DFT results

| Crystal | Symmetry | Method | Average linear TEC at T = 100 K [×10⁻⁶ K⁻¹] | Average linear TEC at T = 200 K [×10⁻⁶ K⁻¹] | Average linear TEC at T = 300 K [×10⁻⁶ K⁻¹] | Average linear TEC at T = 400 K [×10⁻⁶ K⁻¹] | Average linear TEC at T = 500 K [×10⁻⁶ K⁻¹] | Average linear TEC at T = 700 K [×10⁻⁶ K⁻¹] |
|---|---|---|---|---|---|---|---|---|
| Ta₃AlC₂ | P6₃/mmc | r²SCAN | 2.9 | 4.8 | 5.7 | 6.2 | 6.5 | 6.8 |